compound; symmetry; functional; result
Cu3Cr4Te8; Imm2; DFT-r2SCAN; "Cu 3d projected DOS at the Fermi level (states/eV per Cu atom) 0.14; Cr 3d projected DOS at the Fermi level (states/eV per Cr atom) 0.10; Te 5s projected DOS at the Fermi level (states/eV per Te atom) 0.003; Te 5p projected DOS at the Fermi level (states/eV per Te atom) 0.29"
LaY4Se5; C2/m; DFT-r2SCAN; "La 5d projected DOS at the Fermi level (states/eV per La atom) 0.84; La 4f projected DOS at the Fermi level (states/eV per La atom) 0.23; Y 4d projected DOS at the Fermi level (states/eV per Y atom) 0.78; Se 4p projected DOS at the Fermi level (states/eV per Se atom) 0.072"
BaAu2GaSn; I-4m2; DFT-r2SCAN; "Ba 5d projected DOS at the Fermi level (states/eV per Ba atom) 0.57; Au 5d projected DOS at the Fermi level (states/eV per Au atom) 0.10; Ga 4s projected DOS at the Fermi level (states/eV per Ga atom) 0.093; Ga 4p projected DOS at the Fermi level (states/eV per Ga atom) 0.56; Sn 5s projected DOS at the Fermi level (states/eV per Sn atom) 0.053; Sn 5p projected DOS at the Fermi level (states/eV per Sn atom) 0.51"
MgZrIn2; I4/mmm; DFT-r2SCAN; "Zr 4d projected DOS at the Fermi level (states/eV per Zr atom) 1.11; In 5s projected DOS at the Fermi level (states/eV per In atom) 0.029; In 5p projected DOS at the Fermi level (states/eV per In atom) 0.30"
LaIrGa6; P4/mmm; DFT-r2SCAN; "La 5d projected DOS at the Fermi level (states/eV per La atom) 0.38; La 4f projected DOS at the Fermi level (states/eV per La atom) 0.16; Ir 5d projected DOS at the Fermi level (states/eV per Ir atom) 0.33; Ga 4s projected DOS at the Fermi level (states/eV per Ga atom) 0.041; Ga 4p projected DOS at the Fermi level (states/eV per Ga atom) 0.25"
Pt2RhSi; Fmmm; DFT-r2SCAN; "Pt 5d projected DOS at the Fermi level (states/eV per Pt atom) 0.69; Rh 4d projected DOS at the Fermi level (states/eV per Rh atom) 1.37; Si 3p projected DOS at the Fermi level (states/eV per Si atom) 0.098"
V7P4; C2/m; DFT-r2SCAN; "V 3d projected DOS at the Fermi level (states/eV per V atom) 1.04; P 3p projected DOS at the Fermi level (states/eV per P atom) 0.067"
La3Pt4Sn4; Immm; DFT-r2SCAN; "La 5d projected DOS at the Fermi level (states/eV per La atom) 0.74; La 4f projected DOS at the Fermi level (states/eV per La atom) 0.086; Pt 5d projected DOS at the Fermi level (states/eV per Pt atom) 0.30; Sn 5s projected DOS at the Fermi level (states/eV per Sn atom) 0.029; Sn 5p projected DOS at the Fermi level (states/eV per Sn atom) 0.45"
Ta4SiSb2; I4/mcm; DFT-r2SCAN; "Ta 5d projected DOS at the Fermi level (states/eV per Ta atom) 0.79; Si 3p projected DOS at the Fermi level (states/eV per Si atom) 0.14; Sb 5s projected DOS at the Fermi level (states/eV per Sb atom) 0.031; Sb 5p projected DOS at the Fermi level (states/eV per Sb atom) 0.16"
fluorite-type ScH2; Fm-3m; DFT-r2SCAN; "Sc 3d projected DOS at the Fermi level (states/eV per Sc atom) 0.61; H 1s projected DOS at the Fermi level (states/eV per H atom) 0.004"
NiPd3As8; R-3; DFT-r2SCAN; "Ni 3d projected DOS at the Fermi level (states/eV per Ni atom) 0.20; Pd 4d projected DOS at the Fermi level (states/eV per Pd atom) 0.068; As 4s projected DOS at the Fermi level (states/eV per As atom) 0.018; As 4p projected DOS at the Fermi level (states/eV per As atom) 0.18"
BaRh5Sb2; Immm; DFT-r2SCAN; "Ba 5d projected DOS at the Fermi level (states/eV per Ba atom) 0.28; Rh 4d projected DOS at the Fermi level (states/eV per Rh atom) 0.72; Sb 5s projected DOS at the Fermi level (states/eV per Sb atom) 0.046; Sb 5p projected DOS at the Fermi level (states/eV per Sb atom) 0.25"
Hf4SiC2S; P-6m2; DFT-r2SCAN; "Hf 5d projected DOS at the Fermi level (states/eV per Hf atom) 0.50; Si 3p projected DOS at the Fermi level (states/eV per Si atom) 0.49; C 2p projected DOS at the Fermi level (states/eV per C atom) 0.10; S 3p projected DOS at the Fermi level (states/eV per S atom) 0.063"
Ba3Pd2Ge4; C2/m; DFT-r2SCAN; "Ba 5d projected DOS at the Fermi level (states/eV per Ba atom) 0.33; Pd 4d projected DOS at the Fermi level (states/eV per Pd atom) 0.24; Ge 4s projected DOS at the Fermi level (states/eV per Ge atom) 0.031; Ge 4p projected DOS at the Fermi level (states/eV per Ge atom) 0.45"
CeBePuN3; P21/m; DFT-r2SCAN; "Ce 5d projected DOS at the Fermi level (states/eV per Ce atom) 0.12; Ce 4f projected DOS at the Fermi level (states/eV per Ce atom) 3.10; Pu 6d projected DOS at the Fermi level (states/eV per Pu atom) 0.15; Pu 5f projected DOS at the Fermi level (states/eV per Pu atom) 1.07; N 2p projected DOS at the Fermi level (states/eV per N atom) 0.047"
La2NiPd3Al2; P3m1; DFT-r2SCAN; "La 5d projected DOS at the Fermi level (states/eV per La atom) 0.63; La 4f projected DOS at the Fermi level (states/eV per La atom) 0.091; Ni 3d projected DOS at the Fermi level (states/eV per Ni atom) 0.40; Pd 4d projected DOS at the Fermi level (states/eV per Pd atom) 0.15; Al 3p projected DOS at the Fermi level (states/eV per Al atom) 0.61"
RbTlPSe4; P21/m; r2SCAN+rVV10; "Tl 6s projected DOS at the Fermi level (states/eV per Tl atom) 0.23; Tl 6p projected DOS at the Fermi level (states/eV per Tl atom) 0.042; P 3p projected DOS at the Fermi level (states/eV per P atom) 0.028; Se 4p projected DOS at the Fermi level (states/eV per Se atom) 0.88"
Zr3RhIr2Ga3; P-62m; DFT-r2SCAN; "Zr 4d projected DOS at the Fermi level (states/eV per Zr atom) 0.50; Rh 4d projected DOS at the Fermi level (states/eV per Rh atom) 0.55; Ir 5d projected DOS at the Fermi level (states/eV per Ir atom) 0.36; Ga 4s projected DOS at the Fermi level (states/eV per Ga atom) 0.019; Ga 4p projected DOS at the Fermi level (states/eV per Ga atom) 0.38"
PtAu3Bi6; P21/c; r2SCAN+rVV10; "Pt 5d projected DOS at the Fermi level (states/eV per Pt atom) 0.21; Au 5d projected DOS at the Fermi level (states/eV per Au atom) 0.096; Bi 6s projected DOS at the Fermi level (states/eV per Bi atom) 0.035; Bi 6p projected DOS at the Fermi level (states/eV per Bi atom) 0.48"
YMnGa; Pnma; DFT-r2SCAN; "Y 4d projected DOS at the Fermi level (states/eV per Y atom) 0.40; Mn 3d projected DOS at the Fermi level (states/eV per Mn atom) 0.26; Ga 4s projected DOS at the Fermi level (states/eV per Ga atom) 0.007; Ga 4p projected DOS at the Fermi level (states/eV per Ga atom) 0.18"
Pd7B3; P63mc; DFT-r2SCAN; "Pd 4d projected DOS at the Fermi level (states/eV per Pd atom) 0.27; B 2p projected DOS at the Fermi level (states/eV per B atom) 0.31"
Ca2CoZnN; P4/mmm; DFT-r2SCAN; "Ca 3d projected DOS at the Fermi level (states/eV per Ca atom) 0.43; Co 3d projected DOS at the Fermi level (states/eV per Co atom) 0.66; Zn 3d projected DOS at the Fermi level (states/eV per Zn atom) 0.005; N 2p projected DOS at the Fermi level (states/eV per N atom) 0.15"
BaNiIn3; I4mm; DFT-r2SCAN; "Ba 5d projected DOS at the Fermi level (states/eV per Ba atom) 0.62; Ni 3d projected DOS at the Fermi level (states/eV per Ni atom) 0.71; In 5s projected DOS at the Fermi level (states/eV per In atom) 0.057; In 5p projected DOS at the Fermi level (states/eV per In atom) 0.45"
YCoRhGe2; I-4m2; DFT-r2SCAN; "Y 4d projected DOS at the Fermi level (states/eV per Y atom) 0.56; Co 3d projected DOS at the Fermi level (states/eV per Co atom) 0.71; Rh 4d projected DOS at the Fermi level (states/eV per Rh atom) 0.48; Ge 4s projected DOS at the Fermi level (states/eV per Ge atom) 0.025; Ge 4p projected DOS at the Fermi level (states/eV per Ge atom) 0.24"
LaCu2In2; I4/mmm; DFT-r2SCAN; "La 5d projected DOS at the Fermi level (states/eV per La atom) 0.97; La 4f projected DOS at the Fermi level (states/eV per La atom) 0.085; Cu 3d projected DOS at the Fermi level (states/eV per Cu atom) 0.12; In 5s projected DOS at the Fermi level (states/eV per In atom) 0.037; In 5p projected DOS at the Fermi level (states/eV per In atom) 0.49"
Ag4AuGa; Amm2; DFT-r2SCAN; "Ag 4d projected DOS at the Fermi level (states/eV per Ag atom) 0.044; Au 5d projected DOS at the Fermi level (states/eV per Au atom) 0.059; Ga 4s projected DOS at the Fermi level (states/eV per Ga atom) 0.098; Ga 4p projected DOS at the Fermi level (states/eV per Ga atom) 0.41"
BaCrS3; Cm; DFT-r2SCAN; "Ba 5d projected DOS at the Fermi level (states/eV per Ba atom) 0.11; Cr 3d projected DOS at the Fermi level (states/eV per Cr atom) 0.84; S 3p projected DOS at the Fermi level (states/eV per S atom) 0.70"
Ba3Pt7Sn2; R-3m; DFT-r2SCAN; "Ba 5d projected DOS at the Fermi level (states/eV per Ba atom) 0.29; Pt 5d projected DOS at the Fermi level (states/eV per Pt atom) 0.24; Sn 5s projected DOS at the Fermi level (states/eV per Sn atom) 0.048; Sn 5p projected DOS at the Fermi level (states/eV per Sn atom) 0.35"
Ti5Te8; C2/m; r2SCAN+rVV10; "Ti 3d projected DOS at the Fermi level (states/eV per Ti atom) 0.78; Te 5s projected DOS at the Fermi level (states/eV per Te atom) 0.004; Te 5p projected DOS at the Fermi level (states/eV per Te atom) 0.082"
BiSc4N2S; P-6m2; DFT-r2SCAN; "Bi 6s projected DOS at the Fermi level (states/eV per Bi atom) 0.027; Bi 6p projected DOS at the Fermi level (states/eV per Bi atom) 0.48; Sc 3d projected DOS at the Fermi level (states/eV per Sc atom) 0.84; N 2p projected DOS at the Fermi level (states/eV per N atom) 0.053; S 3p projected DOS at the Fermi level (states/eV per S atom) 0.056"
Pd8SnTe2; Cm; DFT-r2SCAN; "Pd 4d projected DOS at the Fermi level (states/eV per Pd atom) 0.25; Sn 5s projected DOS at the Fermi level (states/eV per Sn atom) 0.070; Sn 5p projected DOS at the Fermi level (states/eV per Sn atom) 0.31; Te 5s projected DOS at the Fermi level (states/eV per Te atom) 0.057; Te 5p projected DOS at the Fermi level (states/eV per Te atom) 0.44"
U2FeAl20; I-42m; DFT-r2SCAN; "U 6d projected DOS at the Fermi level (states/eV per U atom) 0.41; U 5f projected DOS at the Fermi level (states/eV per U atom) 1.60; Fe 3d projected DOS at the Fermi level (states/eV per Fe atom) 0.77; Al 3p projected DOS at the Fermi level (states/eV per Al atom) 0.20"